DFT results

r²SCAN+rVV10 gives Ni3P(100) [I-4] with a ZrTe3(001) [P21/m] overlayer a work of separation of 1.43 J/m^2, a shortest nearest-neighbour distance across the interface of 2.42 Å and a contact potential difference Φ(ZrTe3) − Φ(Ni3P) of 0.27 eV.
r²SCAN+rVV10 predicts that Pm-3m K3AuO(110) on R-3m B(01-12) has a work of separation of 0.795 J/m^2, a shortest nearest-neighbour distance across the interface of 2.12 Å and an interfacial dipole of -3.48 eV.
r²SCAN+rVV10 predicts that Pmc21 AlInN2(010) [wurtzite (10-10)] on Pnma Li3PO4(101) has a work of separation of 1.33 J/m^2, a shortest nearest-neighbour distance across the interface of 1.85 Å and an interfacial dipole of 0.51 eV.
r²SCAN+rVV10 gives Cu3Al(100) [Pmmn] with a V5Si3(101) [I4/mcm] overlayer a work of separation of 3.37 J/m^2, a shortest nearest-neighbour distance across the interface of 2.35 Å and a contact potential difference Φ(V5Si3) − Φ(Cu3Al) of -0.651 eV.
r²SCAN+rVV10 gives TaO2(101) [P42/mnm] with a Na(111) [Im-3m] overlayer, fit 3 a work of separation of 1.01 J/m^2, a shortest nearest-neighbour distance across the interface of 2.28 Å and a contact potential difference Φ(Na) − Φ(TaO2) of -0.800 eV.
r²SCAN+rVV10 gives PrScO3(100) [Pnma] with an YScO3(001) [Pnma] overlayer a work of separation of 2.93 J/m^2, a shortest nearest-neighbour distance across the interface of 2.04 Å and an interfacial dipole of -0.06 eV.
r²SCAN+rVV10 predicts that C2/m SrBi2O4(100) on R-3c PrAlO3(10-14), fit 2 has a work of separation of 0.437 J/m^2, a shortest nearest-neighbour distance across the interface of 2.57 Å and an interfacial dipole of -0.797 eV.
r²SCAN+rVV10 gives InN(11-20) [P63mc] with an AlInP2(100) [P-4m2] [zincblende (110)] overlayer a work of separation of 1.80 J/m^2, a shortest nearest-neighbour distance across the interface of 1.81 Å and an interfacial dipole of 1.03 eV.
r²SCAN+rVV10 gives Fm-3m Ir(100) on Cmcm ZrSi2(010), fit 3 a work of separation of 5.82 J/m^2, a shortest nearest-neighbour distance across the interface of 2.34 Å and a contact potential difference Φ(Ir) − Φ(ZrSi2) of 0.278 eV.
r²SCAN+rVV10 gives Im-3m Mo(110) on Fm-3m BaO(100) (remark: this method failed a lab check: work of separation) a work of separation of 1.17 J/m^2.
r²SCAN+rVV10 gives Si2N2O(110) [Cmc21] with a Sr2B2O5(101) [P21/c] overlayer a work of separation of 2.03 J/m^2, a shortest nearest-neighbour distance across the interface of 1.68 Å and an interfacial dipole of -4.34 eV.
r²SCAN+rVV10 predicts that I4/mcm KN3(001) on P63/mmc MoTe2(0001), fit 2 has a work of separation of 0.182 J/m^2, a shortest nearest-neighbour distance across the interface of 3.27 Å and an interfacial dipole of -0.161 eV.
r²SCAN+rVV10 gives Sr3Ti2O7(001) [I4/mmm] with a CaSnO3(0001) [R-3] overlayer a work of separation of 0.84 J/m^2, a shortest nearest-neighbour distance across the interface of 2.16 Å and an interfacial dipole of -1.30 eV.
r²SCAN+rVV10 gives BaTiO3(100) [Amm2] with a GaAs(100) [F-43m] overlayer, fit 2 a work of separation of 1.32 J/m^2, a shortest nearest-neighbour distance across the interface of 1.87 Å and an interfacial dipole of 0.155 eV.
r²SCAN+rVV10 gives AlN(11-20) [P63mc] with a TaO2(110) [P42/mnm] overlayer (remark: this method failed a lab check: work of separation) a work of separation of 1.48 J/m^2.
r²SCAN+rVV10 predicts that CaS(100) [Fm-3m] with a FePt(001) [P4/mmm] overlayer (remark: this method failed a lab check: work of separation) has a work of separation of 1.22 J/m^2.
r²SCAN+rVV10 gives NbN(100) [Fm-3m] with a Ta(100) [Im-3m] overlayer a work of separation of 2.90 J/m^2, a shortest nearest-neighbour distance across the interface of 2.20 Å and a contact potential difference Φ(Ta) − Φ(NbN) of 0.66 eV.
r²SCAN+rVV10 predicts that Si2CN4(100) [Aea2] with a BaPd(010) [Cmcm] overlayer (remark: this method failed a lab check: work of separation) has a work of separation of 1.47 J/m^2.
r²SCAN+rVV10 gives AlN(11-20) [P63mc] with a NbIr3(111) [Pm-3m] overlayer (remark: this method failed a lab check: work of separation) a work of separation of 2.89 J/m^2.
r²SCAN+rVV10 gives CdO(100) [Fm-3m] with a Sr4As2O(001) [I4/mmm] overlayer a work of separation of 0.979 J/m^2, a shortest nearest-neighbour distance across the interface of 2.44 Å and an interfacial dipole of -0.478 eV.
r²SCAN+rVV10 gives YVO4(110) (zircon structure) covered by Cu(001) (remark: this method failed a lab check: a work of adhesion's change between two substrates) a work of separation of 0.840 J/m^2, a work of adhesion Wad (at most 2γ_metal) of 0.840 J/m^2 and an angle of contact of 126 °.
r²SCAN+rVV10 predicts that HfSe2(0001) [P-3m1] with a Cd(0001) [P63/mmc] overlayer (remark: this method failed a lab check: work of separation) has a work of separation of 0.510 J/m^2.
r²SCAN+rVV10 gives GeTe(11-20) [R3m] with a KLuS2(10-14) [R-3m] overlayer a work of separation of 0.427 J/m^2, a shortest nearest-neighbour distance across the interface of 2.44 Å and an interfacial dipole of -0.779 eV.
r²SCAN+rVV10 predicts that P6/mmm Li3N(11-20) on P4mm BaTiO3(100), fit 2 has a work of separation of 2.90 J/m^2, a shortest nearest-neighbour distance across the interface of 1.78 Å and an interfacial dipole of -2.31 eV.
r²SCAN+rVV10 gives CuInS2(101) [I-42d] with a Ca2SnO4(111) [Pbam] overlayer a work of separation of 1.17 J/m^2, a shortest nearest-neighbour distance across the interface of 2.16 Å and an interfacial dipole of -2.25 eV.
r²SCAN+rVV10 gives CaF2(110) [Fm-3m] with a GaAs(110) [F-43m] overlayer a work of separation of 0.63 J/m^2, a shortest nearest-neighbour distance across the interface of 2.05 Å and an interfacial dipole of 2.66 eV.
r²SCAN+rVV10 gives TiN(100) [Fm-3m] with a TbTe(100) [Fm-3m] overlayer a work of separation of 0.946 J/m^2, a shortest nearest-neighbour distance across the interface of 2.40 Å and a contact potential difference Φ(TbTe) − Φ(TiN) of 0.698 eV.
r²SCAN+rVV10 gives Nb(110) on Ti-ended Ti3AlC2(0001) (312 MAX structure) a work of separation of 4.39 J/m^2, a work of adhesion Wad (at most 2γ_metal) of 4.39 J/m^2, an angle of contact of 39.5 ° and a metal–substrate distance of 2.55 Å.
r²SCAN+rVV10 gives I4/mmm Sr3Ti2O7(001) on I-42m Cu2HgGeS4(001) a work of separation of 0.818 J/m^2, a shortest nearest-neighbour distance across the interface of 1.93 Å and an interfacial dipole of -1.91 eV.
r²SCAN+rVV10 gives Ni(110) [Fm-3m] with a Nb5Se4(100) [I4/m] overlayer a work of separation of 1.26 J/m^2, a shortest nearest-neighbour distance across the interface of 2.24 Å and a contact potential difference Φ(Nb5Se4) − Φ(Ni) of -0.245 eV.
r²SCAN+rVV10 predicts that WS2(0001) [P63/mmc] with a Ta4AlC3(0001) [P63/mmc] overlayer, fit 2 (remark: this method failed a lab check: work of separation) has a work of separation of 1.38 J/m^2.
r²SCAN+rVV10 gives Ca2ZnN2(001) [I4/mmm] with a Zn(0001) [P63/mmc] overlayer (remark: this method failed a lab check: work of separation) a work of separation of 1.00 J/m^2.